Simulation summary

Within RPA@r2SCAN, PbZrBa₂O₆ (No. 225) (remark: doubtful: the cell and its end members may not have kept one structure) is found to have an energy relative to the composition-weighted average of BaZrO₃ and BaPbO₃ in their Pm3̄m forms of -21.15 meV/atom.